When lanthanum magnesium nickel oxide (La$_2$MgNiO$_6$) in R-3 is calculated with r²SCAN+U, the electron eff. mass (ab plane) is 1.5 m_e and the electron effective mass along the c axis is 1.3 m_e.
We ran r2SCAN on La3NbO7 in Pnma and found that its m$_e$* along a is 0.81 m_e, its electron mass parallel to the b-axis is 5.1 m_e and its electron effective mass along the c axis is 10 m_e.
We ran r2SCAN on LiMo$_4$Nd$_2$O$_{16}$Rb in C2/c and found that its electron mass parallel to the b-axis is 8.0 m_e and its electron effective mass in a direction tilted 3 degrees from the a axis is 16 m_e.
When chromium vanadium oxide (CrV$_2$O$_6$) in C2 is calculated with r²SCAN+U, the electron effective mass in a direction tilted 15 degrees from the a axis is 2.2 m_e, the electron mass 15° off the ab-plane normal is 4.4 m_e and the electron mass parallel to the b-axis is 5.1 m_e.
We ran r²SCAN+rVV10 on thallium lanthanum chloride (Tl$_5$LaCl$_8$) in I-4 and found that its electron eff. mass (ab plane) is 3.6 m_e and its electron effective mass along the c axis is 0.80 m_e.
When cesium potassium manganese chloride (CsKMn$_2$Cl$_6$) in C2/c is calculated with r²SCAN+U+rVV10, the effective electron mass at 13° to the c direction is 0.57 m_e, the effective electron mass at 13° to the a* axis is 0.62 m_e and the electron mass parallel to the b-axis is 0.67 m_e.
We ran r²SCAN+rVV10 on RbCaBiI6 in P312 and found that its electron eff. mass (ab plane) is 1.3 m_e and its electron effective mass along the c axis is 0.75 m_e.
We ran r²SCAN+U+rVV10 on Br$_2$Cl$_6$Ga$_2$V in P-3 and found that its electron eff. mass (ab plane) is 10 m_e and its electron effective mass along the c axis is 21 m_e.
When francium protactinium selenide (Fr$_3$PaSe$_4$) in Cmmm is calculated with r²SCAN+rVV10, the electron effective mass along the c axis is 2.6 m_e and the m$_e$* along a is 14 m_e.
When lithium neodymium selenide (Li$_3$NdSe$_3$) in R-3 is calculated with r2SCAN, the electron eff. mass (ab plane) is 0.83 m_e and the electron effective mass along the c axis is 3.4 m_e.
When KOsTeO6 in P312 is calculated with r2SCAN, the electron eff. mass (ab plane) is 1.2 m_e.
We ran r2SCAN on Cs2SO4 in Pnma and found that its m$_e$* along a is 0.43 m_e, its electron effective mass along the c axis is 0.44 m_e and its electron mass parallel to the b-axis is 0.45 m_e.
When calcium lanthanum titanium oxide (CaLaTiO$_4$) in Aem2 is calculated with r²SCAN+U, the electron effective mass along the c axis is 1.4 m_e, the electron mass parallel to the b-axis is 1.9 m_e and the m$_e$* along a is 2.6 m_e.
When Mn$_2$O$_5$P in P-1 is calculated with r²SCAN+U, the conduction-band effective mass at 17° from [11−1] is 4.7 m_e and the conduction-band effective mass at 8° from [1−11] is 10 m_e.
When barium nickel hydride (Ba$_2$NiH$_4$) in C2/c is calculated with r2SCAN, the effective electron mass at 22° to the c direction is 0.83 m_e, the conduction-band effective mass at 13° from [101] is 1.6 m_e and the electron mass parallel to the b-axis is 1.7 m_e.
We ran r2SCAN on rubidium yttrium copper sulfide (RbY$_2$Cu$_3$S$_5$) in Cmcm and found that its m$_e$* along a is 0.32 m_e, its electron effective mass along the c axis is 2.0 m_e and its electron mass parallel to the b-axis is 2.0 m_e.
When GeSe$_2$ in Ibam is calculated with r²SCAN+rVV10, the electron mass parallel to the b-axis is 0.41 m_e, the electron effective mass along the c axis is 0.52 m_e and the m$_e$* along a is 0.56 m_e.
We ran r²SCAN+rVV10 on Cs2SnI2Br4 in I4/mmm and found that its electron eff. mass (ab plane) is 0.38 m_e and its electron effective mass along the c axis is 0.26 m_e.
When C$_8$H$_{18}$Cl$_2$N$_2$O$_2$Zn in P-1 is calculated with r²SCAN+rVV10, the conduction-band effective mass at 20° from [1−10] is 1.4 m_e, the conduction-band effective mass at 18° from [110] is 1.6 m_e and the electron mass 13° off the ab-plane normal is 2.8 m_e.
When NSeTa in R-3m is calculated with r²SCAN+rVV10, the electron eff. mass (ab plane) is 1.3 m_e and the electron effective mass along the c axis is 1.9 m_e.
We ran r2SCAN on Nb$_3$O$_{24}$P$_6$Zr in R3 and found that its electron eff. mass (ab plane) is 4.3 m_e and its electron effective mass along the c axis is 5.5 m_e.
When Cs$_4$P$_2$Se$_6$·4H$_2$O in Pnnm is calculated with r2SCAN, the electron effective mass along the c axis is 0.41 m_e, the electron mass parallel to the b-axis is 0.61 m_e and the m$_e$* along a is 2.4 m_e.
When CaMnCl4 in P2/m is calculated with r²SCAN+U+rVV10, the electron mass parallel to the b-axis is 0.75 m_e and the effective mass of electrons in the [10−1] direction is 10 m_e.
We ran r2SCAN on scandium indium sulfide (ScInS$_2$) in P6$_3$/mmc and found that its electron eff. mass (ab plane) is 0.48 m_e and its electron effective mass along the c axis is 0.72 m_e.
When CsLiPu2F8 in P2/m is calculated with r2SCAN, the electron effective mass along the c axis is 16 m_e.
We ran r2SCAN on CdMg$_2$O$_6$S in P-1 and found that its conduction-band effective mass at 18° from [110] is 0.43 m_e, its conduction-band effective mass at 19° from [01−1] is 0.49 m_e and its conduction-band effective mass at 12° from [1−1−1] is 0.55 m_e.
We ran r2SCAN on Sr3BCNCl2 in Pnma and found that its electron mass parallel to the b-axis is 0.44 m_e, its m$_e$* along a is 0.74 m_e and its electron effective mass along the c axis is 0.87 m_e.
We ran r²SCAN+rVV10 on Br$_3$ClIn$_2$Mg in Immm and found that its m$_e$* along a is 0.28 m_e, its electron mass parallel to the b-axis is 0.39 m_e and its electron effective mass along the c axis is 38 m_e.
We ran r²SCAN+rVV10 on FO$_3$PSn in P2$_1$/c and found that its electron effective mass in a direction tilted 10 degrees from the a axis is 0.54 m_e, its electron mass 10° off the ab-plane normal is 0.75 m_e and its electron mass parallel to the b-axis is 0.77 m_e.
We ran r²SCAN+rVV10 on cesium thallium mercury bromide (CsTlHgBr$_4$) in P2$_1$/m and found that its electron mass parallel to the b-axis is 0.58 m_e, its electron effective mass along the c axis is 1.0 m_e and its electron effective mass m* parallel to the reciprocal axis a* is 3.5 m_e.
When MgH2P2O6·4H2O in P-1 is calculated with r²SCAN+rVV10, the electron mass 12° off the ab-plane normal is 0.70 m_e, the electron effective mass in a direction tilted 24 degrees from the a axis is 0.91 m_e and the conduction-band effective mass at 13° from [110] is 1.7 m_e.
We ran r²SCAN+rVV10 on Cl$_2$Cu$_2$IRb in P2$_1$/m and found that its electron effective mass in a direction tilted 6 degrees from the a axis is 0.35 m_e, its electron mass parallel to the b-axis is 0.44 m_e and its electron mass 6° off the ab-plane normal is 0.52 m_e.